Formula, Space group, Theory, Result
TiZrSe4, "P2/m, #10", r2SCAN+rVV10, quadrupole coupling size (Ti) 10.2 MHz; highest NQR line (Ti) 2.19 MHz
RuNi2Y8, "C2/m, #12", r2SCAN, quadrupole coupling size (Ru) 33.8 MHz; highest NQR line (Ru) 9.15 MHz
Bi2Sc5As, "Pnma, #62", r2SCAN, quadrupole coupling size (As) 30.4 MHz; highest NQR line (As) 15.8 MHz
Mn2SrP2, "I4/mmm, #139", r2SCAN, quadrupole coupling size (Mn) 24.3 MHz; highest NQR line (Mn) 7.30 MHz; field gradient Vzz (P) -0.67 ×10²¹ V/m²; field gradient's asymmetry (P) 0.00